Calculated properties

At the r2SCAN level, C₂GeNb₄Sn in P-6m2 shows a Vzz(C) of 0.03 ×10²¹ V/m².
At the r2SCAN level, Ce₉O₂₀Y in P-1 shows a Vzz(Y) of 0.19 ×10²¹ V/m² and an EFG asymmetry parameter η at the Y site of 0.66.
At the r2SCAN level, Zr3PdPt2Zn3 in P-62m shows a Vzz(Zr) of 4.04 ×10²¹ V/m², an EFG asymmetry parameter η at the Zr site of 0.97, a magnitude of the Zr quadrupole coupling constant of 17.2 MHz, a highest ν_NQR(Zr) of 4.57 MHz, a Vzz(Pd) of 2.94 ×10²¹ V/m² and an EFG asymmetry parameter η at the Pd site of 0.00.
At the r2SCAN level, FePt₂ in Cmcm shows a Vzz(Fe) of -1.26 ×10²¹ V/m².
According to r²SCAN+rVV10, AsLa₄Te₃ in Cmmm has a Vzz(As) of 0.57 ×10²¹ V/m², an EFG asymmetry parameter η at the As site of 0.79, a magnitude of the As quadrupole coupling constant of 4.27 MHz and a highest ν_NQR(As) of 2.34 MHz.
According to r²SCAN+rVV10, AgC₁₂N₂H₈Cl in C2 has a Vzz(Cl) of 8.11 ×10²¹ V/m², an EFG asymmetry parameter η at the Cl site of 0.46, a magnitude of the Cl quadrupole coupling constant of 16.0 MHz and a highest ν_NQR(Cl) of 8.29 MHz.
According to r²SCAN+rVV10, Bi₂RuY₅ in Pnma has a Vzz(Ru) of 5.22 ×10²¹ V/m², an EFG asymmetry parameter η at the Ru site of 0.73, a magnitude of the Ru quadrupole coupling constant of 58.1 MHz, a highest ν_NQR(Ru) of 16.1 MHz, a Vzz(Bi) of -10.8 ×10²¹ V/m² and an EFG asymmetry parameter η at the Bi site of 0.95.
At the r2SCAN level, LiO₇P₂Tl in P2₁ shows a Vzz(Li) of 0.136 ×10²¹ V/m², an EFG asymmetry parameter η at the Li site of 0.75, a magnitude of the Li quadrupole coupling constant of 0.131 MHz, a highest ν_NQR(Li) of 0.072 MHz, a Vzz(Tl) of 7.41 ×10²¹ V/m² and an EFG asymmetry parameter η at the Tl site of 0.86.
At the r2SCAN level, MnSn₃Ti₅ in P6₃/mcm shows a Vzz(Mn) of -6.87 ×10²¹ V/m², an EFG asymmetry parameter η at the Mn site of 0.03, a magnitude of the Mn quadrupole coupling constant of 54.8 MHz, a highest ν_NQR(Mn) of 16.4 MHz, a Vzz(Sn) of -13.7 ×10²¹ V/m² and an EFG asymmetry parameter η at the Sn site of 0.37.
At the r2SCAN level, Ba₂Ga₄MgZn₃ in P-4m2 shows a Vzz(Ba) of 4.89 ×10²¹ V/m², an EFG asymmetry parameter η at the Ba site of 0.27, a magnitude of the Ba quadrupole coupling constant of 27.9 MHz, a highest ν_NQR(Ba) of 14.1 MHz, a Vzz(Mg) of -0.59 ×10²¹ V/m² and an EFG asymmetry parameter η at the Mg site of 0.00.
According to r2SCAN, GaSnTi₆ in Pm-3 has a Vzz(Ti) of -0.51 ×10²¹ V/m², an EFG asymmetry parameter η at the Ti site of 0.89, a magnitude of the Ti quadrupole coupling constant of 3.06 MHz, a highest ν_NQR(Ti) of 0.599 MHz, a Vzz(Ga) of 0.00 ×10²¹ V/m² and a Vzz(Sn) of 0.00 ×10²¹ V/m².
According to r²SCAN+rVV10, Cs₂H₆KRb₃ in C2/m has a Vzz(Cs) of 2.70 ×10²¹ V/m², an EFG asymmetry parameter η at the Cs site of 0.84, a magnitude of the Cs quadrupole coupling constant of 0.224 MHz, a highest ν_NQR(Cs) of 0.044 MHz, a Vzz(K) of 0.59 ×10²¹ V/m² and an EFG asymmetry parameter η at the K site of 0.02.
According to r2SCAN, AsB₂Mn₅ in I4/mcm has a Vzz(B) of 0.37 ×10²¹ V/m², an EFG asymmetry parameter η at the B site of 0.06, a magnitude of the B quadrupole coupling constant of 0.367 MHz, a highest ν_NQR(B) of 0.184 MHz, a Vzz(As) of 5.92 ×10²¹ V/m² and an EFG asymmetry parameter η at the As site of 0.00.
At the r2SCAN level, GePt₅Zn₂ in Pbam shows a Vzz(Zn) of 2.82 ×10²¹ V/m², an EFG asymmetry parameter η at the Zn site of 0.22, a magnitude of the Zn quadrupole coupling constant of 8.32 MHz, a highest ν_NQR(Zn) of 2.47 MHz, a Vzz(Ge) of 8.75 ×10²¹ V/m² and an EFG asymmetry parameter η at the Ge site of 0.31.
At the r2SCAN level, Li3CeBi2Se6 in C2/m shows a Vzz(Bi) of 0.95 ×10²¹ V/m², an EFG asymmetry parameter η at the Bi site of 0.28, a magnitude of the Bi quadrupole coupling constant of 9.72 MHz and a highest ν_NQR(Bi) of 1.61 MHz.
According to r2SCAN, EuF₅Ra in C2/c has a Vzz(Ra) of 11.2 ×10²¹ V/m² and an EFG asymmetry parameter η at the Ra site of 0.53.
According to r2SCAN, Ba3Ca2Ge2N6 in C2/c has a Vzz(Ca) of 4.83 ×10²¹ V/m², an EFG asymmetry parameter η at the Ca site of 0.42, a magnitude of the Ca quadrupole coupling constant of 4.77 MHz, a highest ν_NQR(Ca) of 1.00 MHz, a Vzz(Ge) of 7.69 ×10²¹ V/m² and an EFG asymmetry parameter η at the Ge site of 0.60.
At the r2SCAN level, Ag₇Au₄Sb in C2/m shows a Vzz(Sb) of -8.04 ×10²¹ V/m², an EFG asymmetry parameter η at the Sb site of 0.67, a magnitude of the Sb quadrupole coupling constant of 106 MHz and a highest ν_NQR(Sb) of 29.5 MHz.
At the r²SCAN+rVV10 level, BiCl₆KSr in P-31c shows a Vzz(Cl) of 8.62 ×10²¹ V/m², an EFG asymmetry parameter η at the Cl site of 0.42, a magnitude of the Cl quadrupole coupling constant of 17.0 MHz and a highest ν_NQR(Cl) of 8.76 MHz.
At the r²SCAN+rVV10 level, C₂H₈BiGeNS₄ in P2₁ shows a Vzz(N) of -2.08 ×10²¹ V/m², an EFG asymmetry parameter η at the N site of 0.97, a magnitude of the N quadrupole coupling constant of 1.03 MHz, a highest ν_NQR(N) of 1.02 MHz, a Vzz(Bi) of 9.90 ×10²¹ V/m² and an EFG asymmetry parameter η at the Bi site of 0.91.
At the r2SCAN level, AuLi₆Sn in R-3m shows a Vzz(Sn) of 2.77 ×10²¹ V/m² and an EFG asymmetry parameter η at the Sn site of 0.00.
According to r²SCAN+rVV10, In9SnTe6 in I4/m has a Vzz(Sn) of -5.83 ×10²¹ V/m² and an EFG asymmetry parameter η at the Sn site of 0.00.
At the r²SCAN+rVV10 level, C₁₂H₁₀MnN₂O₆ in C2/c shows a Vzz(N) of -7.72 ×10²¹ V/m², an EFG asymmetry parameter η at the N site of 0.10, a magnitude of the N quadrupole coupling constant of 3.82 MHz, a highest ν_NQR(N) of 2.96 MHz, a Vzz(Mn) of 3.54 ×10²¹ V/m² and an EFG asymmetry parameter η at the Mn site of 0.50.
According to r²SCAN+U, MnPtSbO6 in C2/c has a Vzz(Mn) of -3.97 ×10²¹ V/m², an EFG asymmetry parameter η at the Mn site of 0.62, a magnitude of the Mn quadrupole coupling constant of 31.7 MHz, a highest ν_NQR(Mn) of 8.92 MHz, a Vzz(Sb) of 7.66 ×10²¹ V/m² and an EFG asymmetry parameter η at the Sb site of 0.46.